[LAK] Si₂GeC in P4̄m2 (remark: doubtful: the cell and its end members may not have kept one structure): formation energy referenced to the F4̄3m phases of SiC and SiGe = 505.9 meV/atom
[DFT-r2SCAN] Zr₃Cu₄Si₂ in P6̄2m: bulk resistivity times mean free path along the axis where the product is largest = 31.9 ×10⁻¹⁶ Ω m²
[DFT-HSE06] ZrTiTe₃ in P2₁/m: calculated bandgap = 0.00 eV
[DFT-r2SCAN] cubic Laves phase YRh₂, (100) surface, top layer a half layer of Rh, then Y: E_vac − EF = 3.71 eV
[r²SCAN+U] Cu₃Mo₂O₉ in Pnma: ΔEf = -1.44 eV/atom
[DFT-r2SCAN] LaOsGeSi in P2₁/m: calculated fundamental gap including spin–orbit effects = 0.00 eV
[DFT-r2SCAN] alpha-Ca(BH₄)₂ in Fddd, (011) surface, top layer B, then 3 H: B surface-atom displacement along the outward normal, referenced to the slab center = -0.15 Å
[DFT-r2SCAN] Ti₃AlO in Cmcm, (001) surface, top layer TiAl, then Ti: E_vac − EF = 4.08 eV
[DFT-r2SCAN] Ca₃LaRh₂ in C2/m: DOS at EF = 0.55 per eV per atom
[DFT-r2SCAN] Ca₂PdGa₃ in P6₃/mmc: absorption cross section per particle volume (C_abs/V) for a small sphere immersed in water, 400 to 700 nm = 18 μm²/μm³, absorption cross section per particle volume (C_abs/V) for a small sphere immersed in water, 700 to 1350 nm = 5.0 μm²/μm³
[r²SCAN+U] NiFeTa₄O₁₂ in Cmmm: elastic stiffness C44 = 87.8 GPa, elastic stiffness C55 = 81.0 GPa, elastic stiffness C66 = 46.5 GPa
[DFT-r2SCAN] Cs₂SnO₃ in Cmcm: calculated bandgap = 3.25 eV
[r²SCAN+U] Cs₂U₃WO₁₂ in C2/m: energy above hull (E_hull) = 4 meV/atom, D_calc = 6.74 g/cm^3
[DFT-r2SCAN] SrZn2InGa in I4mm: shear modulus G = 27.4 GPa, modulus of elasticity in tension = 70.4 GPa, transverse contraction ratio = 0.28, D_calc = 6.06 g/cm^3, inverse volume compressibility = 54.3 GPa, elastic anisotropy index Aᵁ = 0.41
[r²SCAN+rVV10] Cs₂KGaP₂ in Ibam: mean net atomic charge of Cs from Bader analysis = 0.69 e, mean net atomic charge of K from Bader analysis = 0.72 e, mean net atomic charge of Ga from Bader analysis = 0.75 e, mean net atomic charge of P from Bader analysis = -1.43 e
[r²SCAN+rVV10] GeAsS in Pnna: EFG Vzz (As) = -13.9 ×10²¹ V/m², (Vxx − Vyy)/Vzz at the As site = 0.52, abs(CQ) for As = 104 MHz, highest zero-field quadrupole resonance frequency of the As nuclei = 54.4 MHz, EFG Vzz (S) = -15.9 ×10²¹ V/m², (Vxx − Vyy)/Vzz at the S site = 0.44